First-principles data

Q: What does HLE17 give for Zr$_2$Ti$_4$GeAs$_2$ in Amm2 (+3% biaxial strain in the (001) plane, other dimensions held)?
A: The density of states N(E) averaged over approximately E$_F$ ± 0.2 eV is 0.592 states/eV per atom.

Task: estimate the r2SCAN+rVV10 shifted to the HSE06 gap result for C$_8$H$_8$HoNO$_9$ in P$\bar{1}$ (remark: 4f levels left out).
Answer: threshold energy for direct absorption of 1 per micrometer 3.85 eV, computed absorption onset energy minus bandgap 0.02 eV, threshold energy for direct absorption of 10 per micrometer 3.86 eV, coefficient of direct absorption for 589 nm light 0.00 per μm and ideal solar cell efficiency for a 0.5 μm thick absorber with direct absorption only 0.2 %

Q: What does r2SCAN+rVV10 give for C$_{12}$H$_{16}$O$_3$ in P2$_1$?
A: The formation energy relative to the convex hull is 151 meV atom⁻¹, the cohesive energy E$_c$ is 4.73 eV atom⁻¹ and the mass density is 1.36 g cm⁻³.

Task: estimate the Boltzmann equation in r2SCAN+rVV10, with Ge's mass set to 32 result for GeOsS in Pmn2$_1$ (temperature: 300, mass of: Ge, mass: 32.0).
Answer: relative coherence contribution to the lattice thermal conductivity at 300 K (BTE, r2SCAN, one element's mass changed) 0.00 %, four-phonon scattering fraction for heat-carrying modes at 300 K from the Boltzmann transport equation with r2SCAN and an altered atomic mass for one element 2.0 %, κ-weighted median phonon MFP at 300 K with mass substitution on one element (Boltzmann transport, r2SCAN meta-GGA) 107.3 nm, BTE-calculated LTC along the a axis at 300 K using r2SCAN with one element assigned a different mass 31.90 W/(m·K), κ$_l$,b (300 K, BTE, r2SCAN, mass substitution on one element) 27.51 W/(m·K) and phonon thermal conductivity in the c direction at 300 K from the BTE with r2SCAN force constants and one element assigned a different mass 28.03 W/(m·K)

Task: estimate the r2SCAN result for CaMgRh2Ge2 in P-3m1.
Answer: minimum Rh–Ge interatomic distance 2.50 Å, minimum Mg–Rh interatomic distance 2.64 Å and minimum Ca–Ge interatomic distance 3.12 Å

Task: estimate the r2SCAN+rVV10 result for the hexagonal Pt$_2$Ge(10$\bar{1}$0)/cubic CsF(110) interface (remark: this method failed a lab check: work of separation).
Answer: work of separation per unit area 0.54 J m-2

Q: What does HSE06 give for the ($\mathrm{Ta_{Zr}}$–$\mathrm{N_{O}}$) defect complex in baddeleyite (ZrO$_2$) (remark: N_O–Ta_Zr(+8) may not be converged; shallow levels aren't counted)?
A: The max. stable charge state is 8 e.

Task: estimate the r2SCAN result for Ti$_2$Fe$_3$Ir in P6$_3$/mmc.
Answer: titanium 3d density of states at the Fermi energy per eV per titanium atom 1.07, iron 3d density of states at the Fermi energy per eV per iron atom 0.69 and iridium 5d density of states at the Fermi energy per eV per iridium atom 0.63

Q: What does r2SCAN give for Hf$_2$TaZn$_6$ in P6/mmm?
A: The interband imaginary permittivity ε″ at 0.5 eV is 33, the interband imaginary permittivity ε″ at 0.75 eV is 28, the interband imaginary permittivity ε″ at 1 eV is 23, the interband imaginary permittivity ε″ at 1.25 eV is 22, the interband imaginary permittivity ε″ at 1.5 eV is 21 and the interband imaginary permittivity ε″ at 2 eV is 18.

Q: What does r2SCAN+rVV10 with HSE06 band edges give for cubic CaS(100) on top of tetragonal CuInSe$_2$(101), coincidence cell 2?
A: The valence band lineup (film measured from the substrate) is -0.647 eV and the conduction band lineup (film measured from the substrate) is 2.01 eV.

Task: estimate the r2SCAN result for the (321) surface of Os3Si4P3 in Im-3m (remark: may be polar).
Answer: surface energy 1.8 J m-2

Q: What does r2SCAN give for BaGa$_2$O$_4$ in Ama2 (at 300 K)?
A: The cubic anharmonicity of the forces at classical thermal amplitudes as a percentage of the harmonic term is 18, the four-phonon scattering as a percentage of all scattering of heat-carrying phonons is 29 and the tunnelling contribution as a percentage of thermal conductivity is 37.

Task: estimate the r2SCAN+rVV10 result for InPb$_3$Bi in Cm.
Answer: cell volume per atom 30 Å3/atom

Q: What does r2SCAN give for Mg$_6$NiRh$_2$ in P4$_2$/mnm?
A: The C$_{abs}$/V of a small sphere in water (400–700 nm) is 22 μm²/μm³ and the C$_{abs}$/V of a small sphere in water (700–1350 nm) is 6.1 μm²/μm³.

Task: estimate the r2SCAN+U+rVV10 result for MoP$_5$O$_{15}$ in P2$_1$/m.
Answer: cell volume per atom 14 Å3/atom

Q: What does r2SCAN+U give for TlUBr$_4$ in C2/c?
A: The Tl 6s PDOS per atom integrated over occupied states is 2.0, the DOS-weighted average of E − E$_{VBM}$ over occupied Tl 6s states is -4.68 eV, the Tl 6p PDOS per atom integrated over occupied states is 0.7, the U 6d PDOS per atom integrated over occupied states is 2.0, the U 5f PDOS per atom integrated over occupied states is 3.0 and the DOS-weighted average of E − E$_{VBM}$ over occupied U 5f states is -0.68 eV.

Q: What does r2SCAN give for Ti$_5$W$_3$In$_2$ in P4/nmm?
A: The mass density is 9.84 g cm⁻³, the ΔE vs. competing phases is 29 meV atom⁻¹, the cohesive energy E$_c$ is 5.37 eV atom⁻¹ and the DOS at the Fermi level is 0.60 per eV per atom.

Q: What does r2SCAN+rVV10 with HSE06 band edges give for H vacancy in C12H10MgO5S in C2/c (site 8f at 0.19 0.31 0.2)?
A: The zero-phonon line for hole capture in charge state -1 is 2.96 eV, the relaxation energy for hole capture in charge state -1 is 0.76 eV, the mean phonon energy ħω for hole capture at q = -1 is 107 meV, the classical activation energy for non-radiative capture of a hole by the defect with charge -1 is 1.59 eV, the vertical emission energy for radiative hole capture by the -1 state is 2.20 eV and the emission bandwidth at 300 K for hole capture by a center of charge -1 is 0.68 eV.

Task: estimate the HSE06 result for Gd3AsO3 in C2/m.
Answer: computed lowest direct bandgap 1.90 eV

Task: estimate the r2SCAN result for SrPdO3 in P63mc.
Answer: bulk modulus B$_0$ 71 GPa

Task: estimate the PBEsol result for TiAgCu$_4$ in F$\bar{4}$3m.
Answer: frequency of the lowest Γ-point optical mode (negative values denote imaginary frequencies) 94.74 cm⁻¹, e-ph coupling constant 0.671 and electron mean free path at 300 K 2.061 nm

Q: What does r2SCAN give for Ba3Au2Zn2P4 in P-3m1?
A: The Fermi-level DOS including spin-orbit effects is 0.11 per eV per atom.

Q: What does r2SCAN give for BaZn(SeO$_4$)$_2$ in R$\bar{3}$?
A: The electron effective mass for density of states calculations is 0.51 m_e, the conduction band effective density of states N$_c$ at 300 K is 9.1e+18 cm⁻³, the energy offset of the second conduction band from the first is 1.31 eV, the hole mass is 5.1 m_e, the m*$_{DOS}$,h is 13 m_e and the valence-band effective DOS at 300 K is 1.2e+21 cm⁻³.

Q: What does r2SCAN with HSE06 band edges give for PtBi2 on AlN(000-1) (remark: this method failed its lab check)?
A: The barrier height Φ$_{Bn}$ is 3.25 eV and the barrier height Φ$_{Bp}$ is 2.36 eV.